DFT results

We ran r2SCAN on Fe6BC (Pmc21) and found that its states at the Fermi level is 0.54 per eV per atom.

When NiAs-type IrSn is calculated with r2SCAN, the states at the Fermi level is 0.37 per eV per atom.

When Rb2Te2Se3 (C2/m) is calculated with r2SCAN+rVV10, the states at the Fermi level is 0.29 per eV per atom.

When intermetallic Y3IrSn3 (C2/m) is calculated with r2SCAN, the states at the Fermi level is 0.63 per eV per atom.

We ran r2SCAN on intermetallic YCoIr2Ga4 (R-3m) and found that its states at the Fermi level is 0.41 per eV per atom.

We ran r2SCAN on SrMg5Au3 (Cmcm) and found that its states at the Fermi level is 0.43 per eV per atom.

We ran r2SCAN on intermetallic Zr4Pt2In5 (P2/m) and found that its states at the Fermi level is 0.47 per eV per atom.

We ran r2SCAN on WRh6Sb (tungsten rhodium antimonide) (P4/mmm) and found that its states at the Fermi level is 0.44 per eV per atom.

When LaScAs2 (lanthanum scandium arsenide) (R-3m) is calculated with r2SCAN, the states at the Fermi level is 0.087 per eV per atom.

When Hg2InCl (mercury indium chloride) (Cmcm) is calculated with r2SCAN+rVV10, the states at the Fermi level is 0.13 per eV per atom.

When Mg (Im-3m) is calculated with r2SCAN, the states at the Fermi level is 0.38 per eV per atom.

We ran r2SCAN on intermetallic Pt4Au (Immm) and found that its states at the Fermi level is 1.48 per eV per atom.

When Sc2Mn3Co (Cmcm) is calculated with r2SCAN, the states at the Fermi level is 0.65 per eV per atom.

We ran r2SCAN on intermetallic Pt6AgZn10 (P-31m) and found that its states at the Fermi level is 0.32 per eV per atom.

We ran r2SCAN on intermetallic V8Cr2Mn (C2/m) and found that its states at the Fermi level is 1.05 per eV per atom.

When LaCo5P3 (lanthanum cobalt phosphide) (Cmcm) is calculated with r2SCAN, the states at the Fermi level is 0.43 per eV per atom.

When intermetallic TaNiPd2 (Pmmn) is calculated with r2SCAN, the states at the Fermi level is 0.52 per eV per atom.

When Ti9W4Co (P63/mmc) is calculated with r2SCAN, the states at the Fermi level is 1.05 per eV per atom.

When Ca2Zn5In (Cmcm) is calculated with r2SCAN, the states at the Fermi level is 0.50 per eV per atom.

When intermetallic Sr2Pd9Sn4 (P-3m1) is calculated with r2SCAN, the states at the Fermi level is 0.44 per eV per atom.

We ran r2SCAN on intermetallic Mg2Pd8Ga (C2/m) and found that its states at the Fermi level is 0.30 per eV per atom.

When intermetallic Rh4Pt3Cu (C2/m) is calculated with r2SCAN, the states at the Fermi level is 1.22 per eV per atom.

We ran r2SCAN on Pt3AlB (R-3c) and found that its states at the Fermi level is 0.14 per eV per atom.

When intermetallic ScPd8Sn2 (Immm) is calculated with r2SCAN, the states at the Fermi level is 0.33 per eV per atom.